{"formula": "R-3m SrSn2As2(0001) on Pm-3m TmAu(111)", "xc": "r2SCAN+rVV10", "work of separation [J/m²]": 1.79, "shortest distance across [Å]": 2.72, "contact potential [eV]": 1.14}
{"formula": "P63/mmc Li3P(0001) on P63/mmc WS2(0001)", "xc": "r2SCAN+rVV10", "work of separation [J/m²]": 0.391, "shortest distance across [Å]": 2.48, "interface dipole [eV]": -1.18}
{"formula": "SrMg(110) (Pm-3m) on top of FeNi3(100) (Pm-3m), fit 3", "xc": "r2SCAN+rVV10", "work of separation [J/m²]": 2.47, "shortest distance across [Å]": 2.57, "contact potential [eV]": -1.85}
{"formula": "Im-3m Li(111) on P63/mmc Zr2InN(0001)", "xc": "r2SCAN+rVV10", "work of separation [J/m²]": 1.87, "shortest distance across [Å]": 2.84, "contact potential [eV]": -1.66}
{"formula": "P-3m1 Ba5Nb4O15(0001) on P63/mmc MgMoN2(0001)", "xc": "r2SCAN+rVV10", "work of separation [J/m²]": 2.69, "shortest distance across [Å]": 1.99}
{"formula": "W(110) (Im-3m) on top of SrNbO3(101) (Pnma)", "xc": "r2SCAN+rVV10", "work of separation [J/m²]": 2.95, "shortest distance across [Å]": 2.12, "contact potential [eV]": 2.83}
{"formula": "Cu2ZnGeTe4(001) (I-4) on top of Sb2Se3(100) (Pnma)", "xc": "r2SCAN+rVV10", "work of separation [J/m²]": 0.26, "shortest distance across [Å]": 2.42}
{"formula": "BaMoO4(101) (I41/a) on top of CdSe(10-10) (P63mc)", "xc": "r2SCAN+rVV10", "work of separation [J/m²]": 0.467, "shortest distance across [Å]": 2.28, "interface dipole [eV]": -1.56}
{"formula": "Nd2O3(0001) (P-3m1) on top of MoTe2(0001) (P63/mmc)", "xc": "r2SCAN+rVV10", "work of separation [J/m²]": 0.393, "shortest distance across [Å]": 3.23, "interface dipole [eV]": -0.101}
{"formula": "Mo(111) (Im-3m) on top of CdCl2(0001) (R-3m)", "xc": "r2SCAN+rVV10", "remark": "this method failed a lab check: work of separation", "work of separation [J/m²]": 0.479}
{"formula": "Al(111) (Fm-3m) on top of AgAlTe2(110) (I-42d)", "xc": "r2SCAN+rVV10", "remark": "this method failed a lab check: work of separation", "work of separation [J/m²]": 0.63}
{"formula": "Sn(100) (I41/amd) on top of Cu3VSe4(110) (P-43m)", "xc": "r2SCAN+rVV10", "remark": "this method failed a lab check: work of separation", "work of separation [J/m²]": 0.74}
{"formula": "V(110) on V2C(110) (ζ-Fe2N structure)", "xc": "r2SCAN+rVV10", "work of separation [J/m²]": 5.06, "work of adhesion (at most twice the metal's surface energy) [J/m²]": 5.06, "contact angle [degrees]": 43.0, "spacing [Å]": 1.64}
{"formula": "CoSi(111) (P213) on top of BaPdS2(110) (Cmcm)", "xc": "r2SCAN+rVV10", "remark": "this method failed a lab check: work of separation", "work of separation [J/m²]": 1.69}
{"formula": "Cmcm CrB(010) on C2/m Al2O3(100)", "xc": "r2SCAN+rVV10", "remark": "this method failed a lab check: work of separation", "work of separation [J/m²]": 2.48}
{"formula": "CdS(110) (F-43m) on top of BN(110) (F-43m)", "xc": "r2SCAN+rVV10", "work of separation [J/m²]": 0.262, "shortest distance across [Å]": 2.11, "interface dipole [eV]": -0.458}
{"formula": "Pm-3m NbIr3(100) on I4/mmm Pt2Si(112), fit 3", "xc": "r2SCAN+rVV10", "work of separation [J/m²]": 4.40, "shortest distance across [Å]": 2.35, "contact potential [eV]": -0.256}
{"formula": "Bi2Te3(0001) (R-3m) on top of YCuS2(001) (Pnma)", "xc": "r2SCAN+rVV10", "work of separation [J/m²]": 0.25, "shortest distance across [Å]": 2.65, "interface dipole [eV]": -0.33}
{"formula": "Au(111) (Fm-3m) on top of OsSb2(010) (Pnnm)", "xc": "r2SCAN+rVV10", "remark": "this method failed a lab check: work of separation", "work of separation [J/m²]": 1.60}
{"formula": "AgGaSe2(103) (I-42d) on top of CuInSe2(103) (I-42d), fit 2", "xc": "r2SCAN+rVV10", "work of separation [J/m²]": 1.35, "shortest distance across [Å]": 2.40, "interface dipole [eV]": 0.45}
{"formula": "In4Se3(100) (Pnnm) on top of NdOBr(001) (P4/nmm), fit 2", "xc": "r2SCAN+rVV10", "work of separation [J/m²]": 0.313, "shortest distance across [Å]": 3.11, "interface dipole [eV]": 0.269}
{"formula": "P4/nmm SrHCl(001) on Pnma CsPbBr3(010)", "xc": "r2SCAN+rVV10", "work of separation [J/m²]": 0.361, "shortest distance across [Å]": 2.93, "interface dipole [eV]": -0.242}
{"formula": "I4/mcm Ta2B(101) on Pnma K2SO4(001)", "xc": "r2SCAN+rVV10", "remark": "this method failed a lab check: work of separation", "work of separation [J/m²]": 0.74}
{"formula": "Ti3Se4(10-10) (P63/m) on top of CoSi(110) (P213)", "xc": "r2SCAN+rVV10", "work of separation [J/m²]": 1.57, "shortest distance across [Å]": 2.29, "contact potential [eV]": -1.44}
{"formula": "Im-3 IrP3(110) on P-4m2 InGaSb2(100) [zincblende (110)]", "xc": "r2SCAN+rVV10", "work of separation [J/m²]": 1.32, "shortest distance across [Å]": 2.54}
{"formula": "MgGeAs2(110) (I-42d) on top of RbSmO2(10-11) (R-3m), fit 3", "xc": "r2SCAN+rVV10", "work of separation [J/m²]": 0.744, "shortest distance across [Å]": 1.82, "interface dipole [eV]": 3.21}
{"formula": "SrHfO3(010) (Pnma) on top of PdSe2(001) (Pbca)", "xc": "r2SCAN+rVV10", "work of separation [J/m²]": 0.635, "shortest distance across [Å]": 2.93, "interface dipole [eV]": 0.304}
{"formula": "TiSi(001) (Pnma) on top of Dy(0001) (P63/mmc), fit 4", "xc": "r2SCAN+rVV10", "work of separation [J/m²]": 2.75, "shortest distance across [Å]": 2.75, "contact potential [eV]": 0.647}
{"formula": "Pnma YF3(010) on Fm-3m LiBr(110)", "xc": "r2SCAN+rVV10", "work of separation [J/m²]": 0.435, "shortest distance across [Å]": 1.74, "interface dipole [eV]": 0.0593}
{"formula": "IrSi(010) (Pnma) on top of ZnSiAs2(101) (I-42d)", "xc": "r2SCAN+rVV10", "remark": "this method failed a lab check: work of separation", "work of separation [J/m²]": 1.66}
{"formula": "P-3m1 SiTe2(01-11) on C2/m Pt3Si(10-1)", "xc": "r2SCAN+rVV10", "work of separation [J/m²]": 1.66, "shortest distance across [Å]": 2.30, "contact potential [eV]": -0.50}
{"formula": "Gd3NbO7(100) (Cmcm) on top of TiNiSn(110) (F-43m)", "xc": "r2SCAN+rVV10", "work of separation [J/m²]": 1.87, "shortest distance across [Å]": 1.89}